| Formula | Symmetry | Case | Theory | Result |
|---|---|---|---|---|
| BaMnP2O7 | P21/c | (010) surface, ending in P over O | r2SCAN+U | displacement of surface phosphorus atoms away from the middle of the slab -1.01 Å |
| L12 FePd3 | Pm-3m | (1 1 1) surface, terminated by FePd3 over FePd3 | r2SCAN meta-GGA | displacement of surface iron atoms away from the middle of the slab -0.16 Å; displacement of surface palladium atoms away from the middle of the slab 0.01 Å |
| rock-salt AmSb | - | (1 1 1) surface, terminated by half a layer of Am over Sb | r2SCAN+rVV10 | displacement of surface americium atoms away from the middle of the slab -0.32 Å |
| AgPSe | Pnma | (0 1 0) surface, terminated by half a layer of AgPSe over AgPSe | r2SCAN meta-GGA | displacement of surface silver atoms away from the middle of the slab -0.91 Å; displacement of surface phosphorus atoms away from the middle of the slab -0.29 Å; displacement of surface selenium atoms away from the middle of the slab -0.25 Å |
| YScO3 | P63cm | (10-10) surface, ending in O over YScO, O and YScO3 | r2SCAN meta-GGA | displacement of surface oxygen atoms away from the middle of the slab 0.00 Å |
| BaCaVO(PO4)2 | P21/c | (100) surface, ending in half a plane of O over half a plane of O and O | r2SCAN+U | displacement of surface oxygen atoms away from the middle of the slab -0.32 Å |
| BN | P6_3/mmc | (0001) surface, terminated by BN over BN | r2SCAN+rVV10 | displacement of surface boron atoms away from the middle of the slab 0.00 Å; displacement of surface nitrogen atoms away from the middle of the slab 0.00 Å |
| Sr2MnMoO6 | I4/m | (101) surface, ending in half a plane of Mn over O | r2SCAN+U | displacement of surface manganese atoms away from the middle of the slab -0.31 Å |